DFT results

## potassium oxide (P4_2/mnm)
hybrid DFT (HSE06) results
remark: doubtful: it includes the strain energy of another functional's geometry
formation energy per atom: -0.95 eV per atom
experiment: K2O (Fm-3m): formation enthalpy = -361.5 kJ/mol (constant-enthalpy free-energy fit from 298 K)

## RbAuPo (P6_3/mmc)
r2SCAN+rVV10 results
formation energy per atom: -0.60 eV per atom

## KCo2ScF8 (C2/m)
r2SCAN+U results
formation energy per atom: -3.05 eV per atom

## Eu2Fe4AsP3 (Amm2)
PET-OMat-S (machine-learned potential) results
formation energy per atom: -0.83 eV per atom

## MgY5Mn3Ni3 (Imm2)
DFT (r2SCAN) results
remark: doubtful: it includes the strain energy of another functional's geometry
formation energy per atom: -0.04 eV per atom

## DyFe8Cd3 (R3m)
DFT-PBE results
formation energy per atom: 0.13 eV per atom

## Sc2Au3In (P-3m1)
DFT (r2SCAN) results
formation energy per atom: -0.76 eV per atom

## YScAl (P-62m)
DFT (r2SCAN) results
formation energy per atom: -0.34 eV per atom

## K2NiRh3F12 (R-3m)
r2SCAN+U results
formation energy per atom: -2.12 eV per atom

## Ra4Ba4PtHf7O24 (P-43m)
r2SCAN+rVV10 results
formation energy per atom: -3.44 eV per atom

## Pb4HgS4Te (I4/m)
revTPSS results
remark: doubtful: it includes the strain energy of another functional's geometry
formation energy per atom: -0.39 eV per atom

## Nowotny–Juza lithium zinc phosphide
hybrid DFT (HSE06) results
formation energy per atom: -0.64 eV per atom